First-principles data

YbCaAsCl [R3m, No. 160] | r²SCAN+rVV10 | average Bader charge of Ca: 1.44 e | average Bader charge of Yb: 1.45 e | average Bader charge of As: -1.95 e | average Bader charge of Cl: -0.94 e
La₄CaSb₅ [Immm, No. 71] | r²SCAN+rVV10 | reflection dip wavelength λ_dip: 540 nm | reflectance at the local minimum of the reflection spectrum: 30 %
Pd₅YSi [P4/mmm, No. 123], neutral Si-on-Pd antisite defect (11-fold site), 28-atom cell, from the pure elements | LAK (remark: doubtful: it includes the strain energy of another functional's geometry) | E_f: 2.1 eV
MnFeSb [P4/nmm] | r2SCAN | ρ: 7.33 g/cm3 | formation energy ΔE_cp relative to the most competing phases: 115 meV/atom | atomisation energy per atom: 3.52 eV per atom | density of states at the Fermi level: 0.08 per eV per atom